Within r²SCAN, Pb2YbSbO6 (space group C2/m) is found to have a unit cell volume (Z = 2) of 281.6 Å³ and a volume per atom of 14.08 Å³.

Li2MnV(PO4)2F2 (space group P-1) was studied in r2SCAN+U, where its unit cell volume (Z = 1) equals 174.4 Å³.

monoclinic ZnIn₄Al₂SiP₈ (space group P2) was studied in r2SCAN+rVV10, where its unit cell volume (16 atoms) equals 356.6 Å³.

Within GGA-PBEsol, Ti2Nb2CoRu3 (space group Fmmm) (remark: doubtful) is found to have a unit cell volume (Z = 4) of 463.6 Å³ and a volume per atom of 14.49 Å³.

Within vdW-DF3-opt2, tetragonal MgCuO₂ (space group I4mm) is found to have a unit cell volume of 106.5 Å³, a number of formula units Z of 2 and a volume per atom of 13.32 Å³.

Within r²SCAN, MgMnSi (space group P4/nmm) is found to have a unit cell volume of 113.3 Å³ and a number of formula units Z of 2.

Within r2SCAN+SOC, monoclinic Hf₄Al₂Si₃Ge (space group Cm) is found to have a unit cell volume of 336.4 Å³ and a number of atoms in the cell of 20.

Fe8Co4SnGe3 (space group P-43m) was studied in GGA-PBEsol, where its unit cell volume equals 185.1 Å³ and its number of atoms in the cell equals 16.

Within r²SCAN, SrReO3 (space group Pnma) is found to have a unit cell volume of 249.0 Å³ and a number of atoms in the cell of 20.

TaV2Ga2 (space group P4/mbm) was studied in GGA-PBE, where its unit cell volume (Z = 2) equals 150.9 Å³.

Within MACE-MPA-0 (machine-learned potential), cubic LiHfPtGa (space group F4̄3m) is found to have a unit cell volume of 247.6 Å³, a number of formula units Z of 4 and a volume per atom of 15.47 Å³.

Within r²SCAN, tetragonal LaMgPH₂ (space group P4mm) is found to have a unit cell volume (5 atoms) of 86.90 Å³.

Within r²SCAN, orthorhombic Y₃Ag₄Zn₄ (space group Immm) is found to have a unit cell volume (22 atoms) of 444.2 Å³ and a volume per atom of 20.19 Å³.

Within r²SCAN, Li5Au5Zn6In4 (space group I-4) is found to have a unit cell volume (40 atoms) of 650.8 Å³.

orthorhombic BiMg₂VO₆ (space group Pnma) was studied in revPBE+D3, where its unit cell volume (Z = 4) equals 529.2 Å³.

Within SCAN, CuAu-ordered AlGaAs₂ (space group P4̄m2) is found to have a unit cell volume of 91.34 Å³ and a number of atoms in the cell of 4.